First-principles data

Within r2SCAN meta-GGA, wurtzite-stannite Cu2MnGeSe4 is found to have an effective mass of electrons of 0.21 m₀.
Within r2SCAN+U, Fe1 Mn5 O24 P6 (No. 1) is found to have a VBM offset between the two spin channels of 0.27 eV and a fully spin-polarised energy range at the bottom of the conduction band of 0.40 eV.
Gd3Sc5O12 (Ia-3d) was studied in r2SCAN meta-GGA, where its √⟨u²⟩ per Cartesian component for Gd at 298 K equals 0.072 Å, its √⟨u²⟩ per Cartesian component for Sc at 298 K equals 0.069 Å and its √⟨u²⟩ per Cartesian component for O at 298 K equals 0.084 Å.
Electrons in Cu2HgSiSe4 (Pmn21) was studied in r2SCAN + spin-orbit coupling (remark: The undoped crystal's own electrons and holes change the coefficient by 10 μV/K or more up to 10¹⁸ per cm³ at 600 K and up to 10¹⁹ at 900 K, and the second set's often at heavier doping and lower temperature too. Those values hang on the gap, and on giving electrons and holes the same relaxation time. r2SCAN usually makes a gap too narrow. HSE06 gives these bands a gap of 1.01 eV), where its thermoelectric power at 600 K and a carrier density of 1e+18 cm⁻³ equals -220 μV/K, its thermoelectric power at 600 K and a carrier density of 1e+19 cm⁻³ equals -125 μV/K and its thermoelectric power at 600 K and a carrier density of 1e+20 cm⁻³ equals -56 μV/K.
Ca3 P4 Si1 (No. 62) was studied in r2SCAN meta-GGA, where its 11 component of the elastic stiffness tensor in Voigt notation equals 99.2 GPa, its 12 component of the elastic stiffness tensor in Voigt notation equals 41.5 GPa, its 13 component of the elastic stiffness tensor in Voigt notation equals 19.2 GPa, its 22 component of the elastic stiffness tensor in Voigt notation equals 114 GPa, its 23 component of the elastic stiffness tensor in Voigt notation equals 33.7 GPa and its 33 component of the elastic stiffness tensor in Voigt notation equals 93.2 GPa.
Within r2SCAN+rVV10, Mg2Ge(110) on top of MgSe2(100) is found to have an interface separation energy of 1.86 J/m^2, a shortest nearest-neighbour distance across the interface of 2.55 Å and a dipole potential step across the interface of -0.0665 eV.
SrPd5(10-10) deposited on Cu2ZnGeSe4(001) was studied in r2SCAN+rVV10 with HSE06 band edges (remark: this method failed a lab check: a barrier's change between two metals on one substrate), where its n-type Schottky barrier equals 0.11 eV and its p-type Schottky barrier equals 0.68 eV.
Within r2SCAN meta-GGA, Al1 Dy1 Ge1 (No. 63) is found to have a resistivity × MFP, worst axis of 30.0 ×10⁻¹⁶ Ω m².